Computed values

Compound & Symmetry & Theory & Mean Bader basin volume (Ir) [Å³] & Mean Bader basin volume (Te) [Å³] \\
\hline
IrTe2 & P-3m1 & r2SCAN+rVV10 & 20.3 & 26.4 \\